[DFT-r2SCAN] MgSrP3O2N5 in P21/c: electrons per atom (filled shells, P 3p) = 1.4, band centre from the valence band top (filled shells, P 3p) = -6.78 eV, electrons per atom (filled shells, O 2p) = 5.2, band centre from the valence band top (filled shells, O 2p) = -4.13 eV, electrons per atom (filled shells, N 2p) = 4.5, band centre from the valence band top (filled shells, N 2p) = -3.41 eV
[DFT-r2SCAN] Rh4TaY2Ge3 in P-4m2: electrons per atom (filled shells, Y 4d) = 1.9, band centre from the Fermi level (filled shells, Y 4d) = -2.57 eV, electrons per atom (filled shells, Ta 5d) = 3.9, band centre from the Fermi level (filled shells, Ta 5d) = -2.86 eV, electrons per atom (filled shells, Rh 4d) = 8.3, band centre from the Fermi level (filled shells, Rh 4d) = -3.11 eV
[r²SCAN+rVV10] C14H12N4O4 in P-1: electrons per atom (filled shells, C 2p) = 2.5, band centre from the valence band top (filled shells, C 2p) = -6.06 eV, electrons per atom (filled shells, H 1s) = 0.6, band centre from the valence band top (filled shells, H 1s) = -6.40 eV, electrons per atom (filled shells, O 2p) = 4.5, band centre from the valence band top (filled shells, O 2p) = -4.70 eV
[r²SCAN+U] V2NpO6 in C2/m: electrons per atom (filled shells, O 2p) = 4.8, band centre from the valence band top (filled shells, O 2p) = -3.85 eV
[r²SCAN+rVV10] Sn2NpMnS5 in Cmc21: electrons per atom (filled shells, Mn 3d) = 5.3, band centre from the valence band top (filled shells, Mn 3d) = -2.89 eV, electrons per atom (filled shells, Np 6d) = 2.3, electrons per atom (filled shells, Np 5f) = 3.9, band centre from the valence band top (filled shells, Np 5f) = -1.14 eV, electrons per atom (filled shells, Sn 5s) = 1.8
[DFT-r2SCAN] Al6Ga12W in R-3: electrons per atom (filled shells, W 5d) = 5.4, band centre from the Fermi level (filled shells, W 5d) = -2.67 eV, electrons per atom (filled shells, Ga 4s) = 1.1, band centre from the Fermi level (filled shells, Ga 4s) = -6.19 eV, electrons per atom (filled shells, Ga 4p) = 2.0, band centre from the Fermi level (filled shells, Ga 4p) = -4.04 eV
[r²SCAN+rVV10] ordered Hg0.75Cd0.25Te in P-43m: electrons per atom (filled shells, Hg 5d) = 10, band centre from the Fermi level (filled shells, Hg 5d) = -6.95 eV, electrons per atom (filled shells, Cd 4d) = 10, band centre from the Fermi level (filled shells, Cd 4d) = -8.63 eV, electrons per atom (filled shells, Te 5s) = 1.9, band centre from the Fermi level (filled shells, Te 5s) = -11.23 eV
[DFT-r2SCAN] PbBaBr2F2 in P4mm: electrons per atom (filled shells, Br 4p) = 5.6, band centre from the valence band top (filled shells, Br 4p) = -0.82 eV, electrons per atom (filled shells, F 2p) = 5.7, band centre from the valence band top (filled shells, F 2p) = -3.01 eV
[r²SCAN+rVV10] SnCdAsP in R3m: electrons per atom (filled shells, Cd 4d) = 10, band centre from the Fermi level (filled shells, Cd 4d) = -8.61 eV, electrons per atom (filled shells, Sn 5s) = 1.3, band centre from the Fermi level (filled shells, Sn 5s) = -8.41 eV, electrons per atom (filled shells, Sn 5p) = 2.2, electrons per atom (filled shells, As 4s) = 1.7
[DFT-r2SCAN] In6Cu6Y in Immm: electrons per atom (filled shells, Y 4d) = 2.4, band centre from the Fermi level (filled shells, Y 4d) = -2.32 eV, electrons per atom (filled shells, Cu 3d) = 9.7, band centre from the Fermi level (filled shells, Cu 3d) = -3.30 eV, electrons per atom (filled shells, In 5s) = 1.2, band centre from the Fermi level (filled shells, In 5s) = -5.98 eV
[DFT-r2SCAN] Sr2Zn3InAl4 in P-4m2: electrons per atom (filled shells, Zn 3d) = 9.9, band centre from the Fermi level (filled shells, Zn 3d) = -7.47 eV, electrons per atom (filled shells, In 5s) = 1.1, band centre from the Fermi level (filled shells, In 5s) = -6.31 eV, electrons per atom (filled shells, In 5p) = 2.6, band centre from the Fermi level (filled shells, In 5p) = -3.23 eV
[r²SCAN+rVV10] InCdNaBr4 in P21/m: electrons per atom (filled shells, Cd 4d) = 10, band centre from the valence band top (filled shells, Cd 4d) = -7.96 eV, electrons per atom (filled shells, In 5s) = 1.9, band centre from the valence band top (filled shells, In 5s) = -2.23 eV, electrons per atom (filled shells, In 5p) = 0.8, electrons per atom (filled shells, Br 4p) = 5.6
[DFT-r2SCAN] Ga4Pt2YCa in Amm2: electrons per atom (filled shells, Y 4d) = 2.1, band centre from the Fermi level (filled shells, Y 4d) = -2.72 eV, electrons per atom (filled shells, Pt 5d) = 9.0, band centre from the Fermi level (filled shells, Pt 5d) = -3.64 eV, electrons per atom (filled shells, Ga 4s) = 1.2, band centre from the Fermi level (filled shells, Ga 4s) = -6.62 eV
[DFT-r2SCAN] Y4SiTeS2 in P2/m: electrons per atom (filled shells, Y 4d) = 2.1, electrons per atom (filled shells, Si 3p) = 3.3, band centre from the Fermi level (filled shells, Si 3p) = -1.95 eV, electrons per atom (filled shells, Te 5s) = 1.6, band centre from the Fermi level (filled shells, Te 5s) = -12.66 eV, electrons per atom (filled shells, Te 5p) = 4.5
[DFT-r2SCAN] Pt3Pd2Sc4 in C2/m: electrons per atom (filled shells, Sc 3d) = 1.8, band centre from the Fermi level (filled shells, Sc 3d) = -2.74 eV, electrons per atom (filled shells, Pd 4d) = 9.3, band centre from the Fermi level (filled shells, Pd 4d) = -3.52 eV, electrons per atom (filled shells, Pt 5d) = 9.0, band centre from the Fermi level (filled shells, Pt 5d) = -3.56 eV
[DFT-r2SCAN] Y5Zr in Amm2: electrons per atom (filled shells, Y 4d) = 2.1, band centre from the Fermi level (filled shells, Y 4d) = -0.98 eV, electrons per atom (filled shells, Zr 4d) = 3.0, band centre from the Fermi level (filled shells, Zr 4d) = -0.84 eV
[DFT-r2SCAN] Rh6FeTi5 in Immm: electrons per atom (filled shells, Ti 3d) = 2.8, band centre from the Fermi level (filled shells, Ti 3d) = -2.69 eV, electrons per atom (filled shells, Fe 3d) = 6.6, band centre from the Fermi level (filled shells, Fe 3d) = -2.83 eV, electrons per atom (filled shells, Rh 4d) = 8.3, band centre from the Fermi level (filled shells, Rh 4d) = -3.33 eV
[r²SCAN+rVV10] RbLiTiCl6 in P312: electrons per atom (filled shells, Rb 4p) = 6.0, band centre from the valence band top (filled shells, Rb 4p) = -8.40 eV, electrons per atom (filled shells, Ti 3d) = 2.4, electrons per atom (filled shells, Cl 3p) = 5.5, band centre from the valence band top (filled shells, Cl 3p) = -1.34 eV
[DFT-r2SCAN] Ga2FeTa3Zr3 in P-62m: electrons per atom (filled shells, Ga 4s) = 1.1, band centre from the Fermi level (filled shells, Ga 4s) = -6.52 eV, electrons per atom (filled shells, Ga 4p) = 2.5, band centre from the Fermi level (filled shells, Ga 4p) = -2.18 eV
[DFT-r2SCAN] Rh2Ca5Sb in I4/mcm: electrons per atom (filled shells, Rh 4d) = 9.0, band centre from the Fermi level (filled shells, Rh 4d) = -1.78 eV, electrons per atom (filled shells, Sb 5s) = 1.8, band centre from the Fermi level (filled shells, Sb 5s) = -9.42 eV, electrons per atom (filled shells, Sb 5p) = 4.8, band centre from the Fermi level (filled shells, Sb 5p) = -2.55 eV
[DFT-r2SCAN] K2EuF6 in Immm: electrons per atom (filled shells, F 2p) = 5.6, band centre from the valence band top (filled shells, F 2p) = -1.33 eV
[DFT-r2SCAN] half-Heusler IrHfAs: electrons per atom (filled shells, As 4p) = 3.7, band centre from the Fermi level (filled shells, As 4p) = -4.07 eV
[DFT-r2SCAN] Sn2AuAg in R3m: electrons per atom (filled shells, Ag 4d) = 9.8, band centre from the Fermi level (filled shells, Ag 4d) = -4.90 eV, electrons per atom (filled shells, Au 5d) = 9.6, band centre from the Fermi level (filled shells, Au 5d) = -5.18 eV, electrons per atom (filled shells, Sn 5s) = 1.7, band centre from the Fermi level (filled shells, Sn 5s) = -7.12 eV
[DFT-r2SCAN] Cs2U3OsO12 in R-3m: electrons per atom (filled shells, Os 5d) = 5.1, band centre from the Fermi level (filled shells, Os 5d) = -5.07 eV, electrons per atom (filled shells, O 2p) = 4.6, band centre from the Fermi level (filled shells, O 2p) = -3.93 eV
[r²SCAN+rVV10] RuAg2Br4F2 in C2/m: electrons per atom (filled shells, Ag 4d) = 9.9, band centre from the valence band top (filled shells, Ag 4d) = -2.39 eV, electrons per atom (filled shells, Ru 4d) = 6.2, band centre from the valence band top (filled shells, Ru 4d) = -3.21 eV, electrons per atom (filled shells, Br 4p) = 5.3, band centre from the valence band top (filled shells, Br 4p) = -2.55 eV
[DFT-r2SCAN] LaCoSi2 in Cmcm: electrons per atom (filled shells, Si 3p) = 2.9, band centre from the Fermi level (filled shells, Si 3p) = -3.12 eV
[r²SCAN+rVV10] C6H6AgLiN4 in P21/c: electrons per atom (filled shells, Ag 4d) = 9.7, band centre from the valence band top (filled shells, Ag 4d) = -2.61 eV, electrons per atom (filled shells, C 2p) = 2.7, band centre from the valence band top (filled shells, C 2p) = -4.70 eV, electrons per atom (filled shells, N 2p) = 3.6, band centre from the valence band top (filled shells, N 2p) = -3.36 eV
[DFT-r2SCAN] Mg6CrS8 in Fm-3m: electrons per atom (filled shells, Cr 3d) = 4.7, band centre from the Fermi level (filled shells, Cr 3d) = -1.47 eV, electrons per atom (filled shells, S 3p) = 5.2, band centre from the Fermi level (filled shells, S 3p) = -2.07 eV
[r²SCAN+rVV10] GaBeKBr4 in P21/m: electrons per atom (filled shells, K 3p) = 6.0, band centre from the valence band top (filled shells, K 3p) = -12.24 eV, electrons per atom (filled shells, Ga 4s) = 1.9, band centre from the valence band top (filled shells, Ga 4s) = -2.57 eV, electrons per atom (filled shells, Ga 4p) = 0.8, electrons per atom (filled shells, Br 4p) = 5.4
[DFT-r2SCAN] MgRhCuIn in Pmmm: electrons per atom (filled shells, In 5p) = 2.6, band centre from the Fermi level (filled shells, In 5p) = -3.59 eV
[r²SCAN+rVV10] CuAsSe2 in Pnma: electrons per atom (filled shells, Cu 3d) = 9.7, band centre from the valence band top (filled shells, Cu 3d) = -2.27 eV, electrons per atom (filled shells, As 4s) = 1.9, band centre from the valence band top (filled shells, As 4s) = -10.90 eV, electrons per atom (filled shells, As 4p) = 2.8, electrons per atom (filled shells, Se 4p) = 4.5
[DFT-r2SCAN] GaNi2Ca2 in Immm: electrons per atom (filled shells, Ni 3d) = 9.0, band centre from the Fermi level (filled shells, Ni 3d) = -1.59 eV, electrons per atom (filled shells, Ga 4s) = 1.5, band centre from the Fermi level (filled shells, Ga 4s) = -6.60 eV, electrons per atom (filled shells, Ga 4p) = 3.0, band centre from the Fermi level (filled shells, Ga 4p) = -2.55 eV